Computed values

La-Rh-Pd-Zn compound La2RhPdZn [#11]
functional: r2SCAN meta-GGA
E_hull: 44 meV atom⁻¹
atomization energy per atom: 4.49 eV per atom
N(EF): 0.60 per eV per atom
unrenormalized Sommerfeld coefficient γ0: 7.10 mJ/(mol K²)
density ρ: 7.92 g cm⁻³

CaNiAs2 (calcium nickel arsenide) [#119]
functional: r2SCAN meta-GGA
E_hull: 56 meV atom⁻¹
atomization energy per atom: 3.87 eV per atom
N(EF): 0.50 per eV per atom
unrenormalized Sommerfeld coefficient γ0: 4.68 mJ/(mol K²)
density ρ: 5.34 g cm⁻³

Sc-Ti-In compound Sc6TiIn5 [#65]
functional: r2SCAN meta-GGA
E_hull: 3 meV atom⁻¹
atomization energy per atom: 3.89 eV per atom
N(EF): 0.56 per eV per atom
unrenormalized Sommerfeld coefficient γ0: 16.0 mJ/(mol K²)
density ρ: 5.57 g cm⁻³

BaRhZnIn [R3m]
functional: r2SCAN meta-GGA
E_hull: 88 meV atom⁻¹
atomization energy per atom: 3.26 eV per atom
N(EF): 0.83 per eV per atom
unrenormalized Sommerfeld coefficient γ0: 7.84 mJ/(mol K²)
density ρ: 6.66 g cm⁻³

CrPd6Sb (chromium palladium antimonide) [#123]
functional: r2SCAN meta-GGA
E_hull: 27 meV atom⁻¹
atomization energy per atom: 4.10 eV per atom
N(EF): 0.68 per eV per atom
unrenormalized Sommerfeld coefficient γ0: 12.88 mJ/(mol K²)
density ρ: 10.89 g cm⁻³
ΔHf (incl. SOC): -0.262 eV per atom

Mn-Pt compound Mn3Pt5 [#65]
functional: r2SCAN meta-GGA
E_hull: 0.0 meV atom⁻¹
atomization energy per atom: 5.40 eV per atom
N(EF): 0.43 per eV per atom
unrenormalized Sommerfeld coefficient γ0: 8.16 mJ/(mol K²)
density ρ: 15.94 g cm⁻³
ΔHf (incl. SOC): -0.618 eV per atom

Ca3Ru2O7 [P2/c]
functional: r2SCAN meta-GGA
E_hull: 30 meV atom⁻¹
atomization energy per atom: 5.46 eV per atom
N(EF): 0.28 per eV per atom
unrenormalized Sommerfeld coefficient γ0: 7.8 mJ/(mol K²)
density ρ: 4.95 g cm⁻³

Li3Pd4Ge (lithium palladium germanide) [#139]
functional: r2SCAN meta-GGA
E_hull: 0.0 meV atom⁻¹
atomization energy per atom: 3.67 eV per atom
N(EF): 0.28 per eV per atom
unrenormalized Sommerfeld coefficient γ0: 5.36 mJ/(mol K²)
density ρ: 8.18 g cm⁻³

BiP2O7 [P21]
functional: r2SCAN meta-GGA
E_hull: 109 meV atom⁻¹
atomization energy per atom: 4.83 eV per atom
N(EF): 0.28 per eV per atom
unrenormalized Sommerfeld coefficient γ0: 6.5 mJ/(mol K²)
density ρ: 4.19 g cm⁻³
ΔHf (incl. SOC): -1.882 eV per atom

V2Te3Se [C2/m]
functional: r2SCAN+rVV10
E_hull: 80 meV atom⁻¹
atomization energy per atom: 3.92 eV per atom
N(EF): 0.48 per eV per atom
unrenormalized Sommerfeld coefficient γ0: 6.72 mJ/(mol K²)
density ρ: 6.39 g cm⁻³
ΔHf (incl. SOC): -0.568 eV per atom

Y3RuIn3Ge2 (yttrium ruthenium indium germanide) [#189]
functional: r2SCAN meta-GGA
E_hull: 0.0 meV atom⁻¹
atomization energy per atom: 4.47 eV per atom
N(EF): 0.28 per eV per atom
unrenormalized Sommerfeld coefficient γ0: 5.85 mJ/(mol K²)
density ρ: 7.15 g cm⁻³

Ag-In-Ga compound AgInGa4 [#12]
functional: r2SCAN meta-GGA
E_hull: 100 meV atom⁻¹
atomization energy per atom: 2.69 eV per atom
N(EF): 0.36 per eV per atom
unrenormalized Sommerfeld coefficient γ0: 5.10 mJ/(mol K²)
density ρ: 7.11 g cm⁻³